First-principles data

When Zr6AlSn2 (P-62m) is calculated with r2SCAN, the electrons per atom (filled shells, Zr 4d) is 3.0, the band centre from the Fermi level (filled shells, Zr 4d) is -1.19 eV, the electrons per atom (filled shells, Al 3p) is 2.5, the band centre from the Fermi level (filled shells, Al 3p) is -1.65 eV, the electrons per atom (filled shells, Sn 5s) is 1.3 and the band centre from the Fermi level (filled shells, Sn 5s) is -7.63 eV.

When Hf4GaP (P4/mcc) is calculated with r2SCAN, the electrons per atom (filled shells, P 3p) is 3.6 and the band centre from the Fermi level (filled shells, P 3p) is -4.60 eV.

When Ag3ReBr7 (Cm) is calculated with r2SCAN+rVV10, the electrons per atom (filled shells, Ag 4d) is 9.9, the band centre from the valence band top (filled shells, Ag 4d) is -2.57 eV, the electrons per atom (filled shells, Re 5d) is 5.2, the band centre from the valence band top (filled shells, Re 5d) is -3.01 eV, the electrons per atom (filled shells, Br 4p) is 5.4 and the band centre from the valence band top (filled shells, Br 4p) is -2.78 eV.

When CaAu8Zn4 (I4/mmm) is calculated with r2SCAN, the electrons per atom (filled shells, Au 5d) is 9.8, the band centre from the Fermi level (filled shells, Au 5d) is -4.73 eV, the electrons per atom (filled shells, Zn 3d) is 10 and the band centre from the Fermi level (filled shells, Zn 3d) is -7.83 eV.

When CaMnIrSi2 (I-4m2) is calculated with r2SCAN, the electrons per atom (filled shells, Mn 3d) is 5.8, the band centre from the Fermi level (filled shells, Mn 3d) is -2.81 eV, the electrons per atom (filled shells, Ir 5d) is 8.2, the band centre from the Fermi level (filled shells, Ir 5d) is -3.56 eV, the electrons per atom (filled shells, Si 3p) is 3.2 and the band centre from the Fermi level (filled shells, Si 3p) is -3.69 eV.

When Cs6BaI8 (R-3) is calculated with r2SCAN+rVV10, the electrons per atom (filled shells, Cs 5p) is 6.0, the band centre from the valence band top (filled shells, Cs 5p) is -7.14 eV, the electrons per atom (filled shells, Ba 5p) is 6.0, the band centre from the valence band top (filled shells, Ba 5p) is -12.03 eV, the electrons per atom (filled shells, I 5p) is 5.8 and the band centre from the valence band top (filled shells, I 5p) is -0.67 eV.

We ran r2SCAN on La2Zn5Pb (Cmcm) and found that its electrons per atom (filled shells, La 5d) is 2.7, its band centre from the Fermi level (filled shells, La 5d) is -2.00 eV, its electrons per atom (filled shells, La 4f) is 0.2, its band centre from the Fermi level (filled shells, La 4f) is -1.26 eV, its electrons per atom (filled shells, Zn 3d) is 10 and its band centre from the Fermi level (filled shells, Zn 3d) is -7.33 eV.

When LaCo3Si2 (P6/mmm) is calculated with r2SCAN, the electrons per atom (filled shells, La 5d) is 2.4, the band centre from the Fermi level (filled shells, La 5d) is -2.91 eV, the electrons per atom (filled shells, La 4f) is 0.2, the band centre from the Fermi level (filled shells, La 4f) is -1.86 eV, the electrons per atom (filled shells, Co 3d) is 8.0 and the band centre from the Fermi level (filled shells, Co 3d) is -1.79 eV.

When Sr2Zn2SnSi (P-6m2) is calculated with r2SCAN, the electrons per atom (filled shells, Zn 3d) is 10, the band centre from the Fermi level (filled shells, Zn 3d) is -7.77 eV, the electrons per atom (filled shells, Sn 5s) is 1.7, the band centre from the Fermi level (filled shells, Sn 5s) is -7.64 eV, the electrons per atom (filled shells, Sn 5p) is 4.3 and the band centre from the Fermi level (filled shells, Sn 5p) is -2.14 eV.

We ran r2SCAN+U+rVV10 on KZnCrCl6 (P-31c) and found that its electrons per atom (filled shells, Cl 3p) is 5.6 and its band centre from the valence band top (filled shells, Cl 3p) is -1.70 eV.

We ran r2SCAN+rVV10 on RaCaBr4 (P2/c) and found that its electrons per atom (filled shells, Br 4p) is 5.8 and its band centre from the valence band top (filled shells, Br 4p) is -1.16 eV.

We ran r2SCAN+rVV10 on SrInSe2 (P1) and found that its electrons per atom (filled shells, In 5s) is 1.1, its band centre from the valence band top (filled shells, In 5s) is -5.31 eV, its electrons per atom (filled shells, In 5p) is 1.6, its electrons per atom (filled shells, Se 4p) is 5.0 and its band centre from the valence band top (filled shells, Se 4p) is -2.07 eV.

We ran r2SCAN on Ca4Ag2Au5 (P2/m) and found that its electrons per atom (filled shells, Ag 4d) is 9.9, its band centre from the Fermi level (filled shells, Ag 4d) is -5.18 eV, its electrons per atom (filled shells, Au 5d) is 9.8 and its band centre from the Fermi level (filled shells, Au 5d) is -4.64 eV.

We ran r2SCAN on InMo4S8 (F-43m) and found that its electrons per atom (filled shells, In 5s) is 0.9, its band centre from the valence band top (filled shells, In 5s) is -7.37 eV, its electrons per atom (filled shells, In 5p) is 1.6, its electrons per atom (filled shells, Mo 4d) is 5.1, its band centre from the valence band top (filled shells, Mo 4d) is -2.83 eV and its electrons per atom (filled shells, S 3p) is 4.4.

We ran r2SCAN+rVV10 on MnInTiTe3 (P21/m) and found that its electrons per atom (filled shells, Mn 3d) is 5.5, its band centre from the valence band top (filled shells, Mn 3d) is -3.26 eV, its electrons per atom (filled shells, In 5s) is 1.8, its band centre from the valence band top (filled shells, In 5s) is -3.76 eV, its electrons per atom (filled shells, In 5p) is 1.2 and its electrons per atom (filled shells, Ti 3d) is 2.8.

We ran r2SCAN on Sc6GeAs3S2 (C2/m) and found that its electrons per atom (filled shells, Sc 3d) is 1.8, its band centre from the Fermi level (filled shells, Sc 3d) is -2.98 eV, its electrons per atom (filled shells, Ge 4s) is 1.4, its band centre from the Fermi level (filled shells, Ge 4s) is -8.46 eV, its electrons per atom (filled shells, Ge 4p) is 3.4 and its band centre from the Fermi level (filled shells, Ge 4p) is -1.90 eV.